Calculated properties

1. Li₃Y₁₃O₁₀N₆ (#123): r²SCAN, from the optical spectrum plasma energy of the free electrons 3.94 eV